Computed values

* Sc5Ru4In (P4/mmm, no. 123): DFT (r2SCAN) ΔE_hull 2 meV/atom, crystal binding energy relative to isolated atoms 5.38 eV atom⁻¹, N(E_F) 0.53 per eV per atom, bare electronic specific heat coefficient γ 12.5 mJ/(mol K²), ρ_calc 7.05 g/cm3